r2SCAN+rVV10 gives tetragonal Ti-Ta-W compound TiTa₄W (space group P4/mmm) a net magnetic moment μ of 0.0 Bohr magnetons per atom. r2SCAN+U predicts that K3NiCl5 (space group P63/mcm) (remark: the magnetic order is undecided) has a net magnetic moment μ of 0.2 Bohr magnetons per atom. PET-OMAD-S (machine-learned potential) gives CaCd2P2 (space group P-3m1) a K_0 of 61 GPa. r²SCAN gives tetragonal rhodium copper phosphide Rh₄Cu₂P₃ (space group I4/mmm) a mean atomic volume of 14 Å3/atom. MACE-MPA-0 (machine-learned potential) predicts that A15 V₃Sb has a formation enthalpy of -0.2 eV/atom. MACE-MPA-0 (machine-learned potential) predicts that orthorhombic niobium tantalum silicide NbTa₂Si₆ (space group C222) has a lowest optical phonon frequency at Γ (imaginary shown as negative) of 123.8 cm-1. r²SCAN predicts that tetragonal NaB₅C (space group P4mm) has a mean atomic volume of 10 Å3/atom. r2SCAN+rVV10 gives monoclinic bismuth scandium telluride BiScTe₃ (space group C2/m) a calculated density of 6.45 g/cm3, an E_compound − E_competing phases of 41 meV/atom and an atomization energy per atom of 3.67 eV/atom.